| crystal | theory | remark | n (λ = 633 nm) |
|---|---|---|---|
| non-crystalline boron-nitrogen-hydrogen (63 at.% B, 20 at.% N and 17 at.% H, ρ = 2.378 g/cm³) | r2SCAN with HSE06's shift | a learned potential made the glass; this method failed a lab check: refractive index | 2.628 |
| non-crystalline SnZnInOx (Sn:Zn:In = 41:40:19) | r2SCAN with HSE06's shift | a learned potential made the glass | 2.086 |
| amorphous C54Si46 at 2.598 g/cm³ | r2SCAN with HSE06's shift | a learned potential made the glass; this method failed a lab check: refractive index | 2.907 |
| non-crystalline Sn0.6Hf0.24Ga0.16O1.92 | r2SCAN with HSE06's shift | a learned potential made the glass | 2.043 |